When Ni$_7$Pt$_4$Te (nickel platinum telluride) [No. 71] is calculated with r²SCAN, the unit-cell volume is 680.2 Å³ and the number of formula units Z is 4.

We ran GGA-PBEsol on ZnRe3N6 [P63/mcm] and found that its volume of the conventional unit cell is 221.4 Å³ and its number of formula units Z is 2.

We ran GGA-PBEsol on Hf$_2$Nb$_3$MoN$_6$ (hafnium niobium molybdenum nitride) [No. 38] and found that its cell volume (Z = 2) is 255.2 Å³.

We ran rSCAN on ScRuNi$_2$O$_6$ (scandium ruthenium nickel oxide) [No. 146] (remark: not the ground state; doubtful) and found that its unit cell volume (hexagonal axes, Z = 3) is 311.4 Å³ and its volume per atom is 10.38 Å³.

We ran MACE-MPA-0 (machine-learned potential) on WTaGe$_2$Si$_2$ [No. 99] and found that its unit cell volume is 89.10 Å³, its number of formula units Z is 1 and its volume per atom is 14.85 Å³.

We ran r²SCAN on Sc3Ga5O12 [Pc] and found that its volume of the unit cell (40 atoms) is 443.2 Å³.

When ZnGa$_2$GeN$_4$ [No. 82] is calculated with r²SCAN, the unit cell volume (16 atoms) is 182.1 Å³.

We ran r²SCAN+rVV10 on Cd$_2$P$_3$Cl [No. 15] and found that its cell volume is 532.8 Å³ and its number of formula units Z is 4.

When BaSrIrO$_4$ (barium strontium iridium oxide) [No. 65] is calculated with GGA-PBEsol, the conventional cell volume is 402.3 Å³ and the number of atoms in the cell is 28.

We ran r²SCAN+rVV10 on monoclinic HfO$_2$ and found that its unit cell volume (Z = 4) is 137.0 Å³.

When Ac$_2$(CN$_2$)S$_2$ [No. 12] is calculated with r²SCAN, the unit cell volume is 311.9 Å³, the number of formula units Z is 2 and the volume per atom is 22.28 Å³.

We ran r²SCAN on PrZnSn [Pnma] and found that its cell volume (12 atoms) is 294.6 Å³.